First-principles data

Q: What does r²SCAN give for SrIn2Sn2 (#164)?
A: The Bader volume averaged over Sr sites is 21.7 Å^3, the Bader volume averaged over In sites is 29.0 Å^3 and the Bader volume averaged over Sn sites is 39.4 Å^3.

Q: What does r²SCAN+DMFT at 600 K with a fixed double counting give for NiPd6Cu7 (#148) (double counting: fixed, bands: r2scan, kelvin: 600)?
A: The proportion of states on the magnetic ions at the poorer edge of the DMFT band gap, defined as 0 if the gap is absent or set by a broad band is 0.00 %.

Q: What does r²SCAN+rVV10 give for C10H20CdN10O10 (#2)?
A: The energy spacing of the two uppermost valence bands is 0.14 eV.

Q: What does DFT-LDA give for L12 YAl3?
A: The density of electronic states g(E) within roughly 0.2 eV on either side of the Fermi level is 0.295 states/eV per atom and the average electron speed at the Fermi level is 8.291 10⁵ m/s.

Q: What does r²SCAN with HSE06 band edges give for N_O in ordered Hf0.75Zr0.25O2 (#121) (8i position, fractional coordinates 0.25, 0.25, 0.1) (remark: further charges may be stable)?
A: The transition level ε(3+/+) measured from the VBM is 1.89 eV, the transition level ε(3+/+) measured down from the CBM is 4.27 eV, the transition level ε(+/-) measured from the VBM is 2.33 eV and the transition level ε(+/-) measured down from the CBM is 3.82 eV.

Task: estimate the r²SCAN result for ThPd (Pnma).
Answer: rigidity modulus 18.5 GPa, E-modulus 52.4 GPa, Poisson coefficient 0.42, mass per unit volume 11.5 g cm⁻³, K 105 GPa and A^U 0.61

Task: estimate the r²SCAN result for Ba7SrCu7CoO24 (R3m).
Answer: average net Bader charge per Ba atom 1.59 e, average net Bader charge per Sr atom 1.65 e, average net Bader charge per Cu atom 1.38 e, average net Bader charge per Co atom 1.75 e and average net Bader charge per O atom -1.01 e

Task: estimate the r²SCAN result for HfPd5Cu2 (#139).
Answer: elastic constant C11 268 GPa, elastic constant C12 121 GPa, elastic constant C13 164 GPa, elastic constant C33 214 GPa, elastic constant C44 105 GPa and elastic constant C66 74.1 GPa